We ran r2SCAN on Ta2Ni3Rh3 intermetallic (Pmmm) and found that its shear modulus is 126 GPa, its E-modulus is 327 GPa, its Poisson's ratio ν is 0.29, its density ρ is 13.2 g/cc, its bulk modulus is 261 GPa and its universal anisotropy factor A_U is 0.40.
When Ag2IrBr4F2 (C2/m) is calculated with r2SCAN+rVV10, the mean atomic volume is 21.9 Å³/atom.
When magnesium aluminum oxide (Mg3Al2O6) (R-3m) is calculated with r2SCAN, the proportion of the equilibrium particle surface occupied by the dominant facet type is 85 %, the flatness of the equilibrium crystal habit is 10.64, the elongation of the equilibrium morphology is 1 and the ECS sphericity is 0.42.
When BGaAl3As5 (Imm2) is calculated with LDA, the harmonic mean of the directional hole effective masses is 0.208 m₀.
We ran HSE06 with spin–orbit coupling on electrons in Bi2Ge3O9 (P63/m) and found that its peak thermoelectric power factor per relaxation time at room temperature is 11 ×10¹⁰ W/(m K² s), its peak thermoelectric power factor per relaxation time at 600 K is 22 ×10¹⁰ W/(m K² s) and its peak thermoelectric power factor per relaxation time at 900 K is 28 ×10¹⁰ W/(m K² s).
When cesium scandium bromide (CsScBr4) (C2/c) is calculated with r2SCAN+rVV10, the calculated VBM–CBM gap is 3.31 eV.
When the F vacancy in calcium indium fluoride (CaIn2F8) (C2/m) (4i position, fractional coordinates 0.19, 0, 0.81) is calculated with r2SCAN with HSE06 band edges, the trap level E_t − E_v (+/0) is 5.70 eV, the trap depth E_c − E_t (+/0) is 1.20 eV, the trap level E_t − E_v (0/-) is 5.81 eV and the trap depth E_c − E_t (0/-) is 1.09 eV.
When a neutral Pb vacancy (site 6 of 6) in Pb3SnS3Se (Cm) (48-atom cell, from the pure elements) is calculated with r2SCAN (remark: doubtful: it includes the strain energy of another functional's geometry), the formation energy E_f is 1.40 eV.
When ordered GeSe0.75S0.25 (Pmn21) is calculated with r2SCANh (remark: the crystal is unstable), the energy cost of selenium loss to the elemental solid is 0.18 eV per Se atom.
We ran r2SCAN with HSE06 band edges on Ge vacancy in Cu2CdGeSe2S2 (Fmm2) and found that its emission FWHM at room temperature for electron capture in charge state +2 is 0.29 eV.
We ran r2SCAN on Ba2Au3Ga4Al intermetallic (P-4m2) and found that its C_abs/V of a small sphere in water (400–700 nm) is 20 μm²/μm³ and its C_abs/V of a small sphere in water (700–1350 nm) is 6.0 μm²/μm³.
We ran r2SCAN+U ΔSCF, scaled to measurement on RbBa2Sr2Ca2H5S4 (Ccce) (site: Sr) and found that its estimated position of the lowest-energy 4f–5d absorption of trivalent cerium is 2.97 eV.
When manganese beryllium zinc oxide (MnBeZn2O4) (I-42m) (uniaxial [110] strain of -2.4%, laterally clamped) is calculated with PBEsol, the maximum local spin moment is 3.986 μB, the E_strained − E_unstrained is 4.551 meV per atom and the tension-positive uniaxial stress is -5.806 GPa.
We ran r2SCAN+U on Na2TlMnF8 (C2/m) and found that its effective valence band density of states (300 K) is 1.2e+21 cm⁻³, its spacing between the uppermost valence band and the next one of like spin is 1.22 eV and its energy distance to the opposite-spin VBM is 1.62 eV.
We ran r2SCAN on zinc tantalum oxide (ZnTa2O6) (P321) and found that its average Bader charge of Zn is 1.41 e, its average Bader charge of Ta is 3.05 e and its average Bader charge of O is -1.25 e.
When Cs2SnBr3ClI2 (Fmm2) is calculated with r2SCAN+D3(BJ)-ATM+SOC, the mean atomic volume is 38.2 Å³/atom.
When interstitial O in La2O2(SO4) (C2/c) is calculated with r2SCAN with HSE06 band edges, the trap level E_t − E_v (-/2-) is 3.33 eV and the trap depth E_c − E_t (-/2-) is 3.46 eV.
We ran r2SCAN+rVV10 on the MoC(10−10) (tungsten carbide structure)/Bi(0001) interface and found that its ideal work of separation is 1.00 J/m^2, its W_adh (upper limit 2 × metal surface energy) is 0.622 J/m^2, its equilibrium wetting angle θ_eq is 0 degrees and its interfacial separation is 2.20 angstrom.
When C3H5KN4O3S (P21/c) is calculated with r2SCAN+rVV10, the V_zz at the K nucleus is 1.92 ×10²¹ V/m², the η of the EFG at K is 0.47, the absolute value of the nuclear quadrupole coupling constant of potassium is 2.81 MHz, the max. NQR freq. (K) is 1.45 MHz, the V_zz at the S nucleus is -1.03 ×10²¹ V/m² and the η of the EFG at S is 0.55.
We ran r2SCAN on nickel silicide (Ni2Si) (P4/nmm) and found that its CIELAB lightness L* is 79, its CIE a* is 1, its CIELAB yellow-blue coordinate b* is 0.00 and its C* is 1.
When NbCo5 intermetallic (Cmmm) (opposite spins on successive (100) layers) is calculated with PBEsol+SOC, the near-Fermi-level density of states (DOS, window half-width ≈ 0.4 eV) is 1.611 states/eV per atom, the maximum local spin moment is 0.006 μB and the energy difference ΔE relative to the calculation started from ferromagnetic (FM) order is 39.15 meV per Co atom.
We ran r2SCAN on Mo on Al's site in amorphous HfAl2O5 (mean over sites, Fermi level at the valence band's top, against bcc Mo and fcc Al) (remark: the same calculation in HSE06 failed its lab check; a learned potential made the glass) and found that its formation energy of the +3 charge state is 0.11 eV, its formation energy of the +2 charge state is 1.08 eV, its formation energy of the +1 charge state is 2.87 eV, its formation energy of the 0 charge state is 5.51 eV and its formation energy of the -1 charge state is 8.94 eV.
When ScCuAgIn intermetallic (F-43m) is calculated with r2SCAN (remark: metallic, and in good metals electrons carry most of the heat), the carrier thermal conductivity at room temperature according to the Wiedemann–Franz law is 42 W/(m·K), the K/G is 2.79, the longitudinal sound velocity is 4.39 km s⁻¹, the transverse sound velocity is 2.16 km s⁻¹, the mean sound speed is 2.43 km s⁻¹, the Debye temperature (Θ_D) is 278 K and the minimum lattice thermal conductivity κ_min is 0.71 W/(m·K).
When C13H11ClF3NO2 (P-1) is calculated with r2SCAN+rVV10, the mean atomic volume is 9.8 Å³/atom.
When Al on Zn's site in AgZnPS4 (Pna21) (in the growth that favours it most) is calculated with r2SCAN with HSE06 band edges (remark: further charges may be stable), the energy of formation for net charge +1 with the electron chemical potential at the VBM is -0.68 eV, the energy of formation for net charge 0 with the electron chemical potential at the VBM is 1.77 eV, the energy of formation for net charge -1 with the electron chemical potential at the VBM is 4.21 eV, the energy of formation for net charge -2 with the electron chemical potential at the VBM is 7.52 eV and the energy of formation for net charge -3 with the electron chemical potential at the VBM is 10.55 eV.
When C30H30ClNO6S (P1) is calculated with r2SCAN+rVV10, the hull distance is 230 meV per atom, the E_coh is 4.92 eV atom⁻¹ and the density ρ is 1.40 g/cc.
We ran HSE06 on sodium indium tin chloride (Na2InSn2Cl7) (Imm2) and found that its calculated VBM–CBM gap is 2.68 eV.
When CaMn2(P2O7)2 (P1) is calculated with r2SCAN+U, the shear modulus is 38.0 GPa, the E-modulus is 95.1 GPa, the Poisson's ratio ν is 0.25, the density ρ is 3.25 g/cc, the bulk modulus is 47.2 GPa and the universal anisotropy factor A_U is 2.8.
When fcc Cu is calculated with r2SCAN, the shear modulus is 57.6 GPa, the E-modulus is 155 GPa, the Poisson's ratio ν is 0.34, the density ρ is 9.22 g/cc, the bulk modulus is 164 GPa and the universal anisotropy factor A_U is 1.8. As measured, it has a shear modulus of 44.1 GPa (291 K), a Young's modulus of 129.8 GPa (298 K, OFHC grade), a Poisson's ratio of 0.35 (annealed), a density of 8.92 g/cm³ (fcc, 298 K) and a bulk modulus of 140 GPa (fcc).
When K2TeAt6 (I4/m) is calculated with r2SCAN, the calculated VBM–CBM gap is 1.31 eV.
We ran r2SCAN+U on lithium iron oxide (Li5FeO4) (Pbca) and found that its average Bader charge of Li is 0.88 e, its average Bader charge of Fe is 1.68 e and its average Bader charge of O is -1.52 e.
We ran r2SCAN+rVV10 on barium gallium nitride (Ba4GaN) (C2/m) and found that its 2p-projected electron count per N site in the occupied bands is 4.7 and its occupied N 2p band centre relative to E_F is -2.04 eV.